DFT results

According to r²SCAN, NdGa (space group Cmcm) (remark: 4f levels left out) has a calculated band-gap energy of 0.0 eV.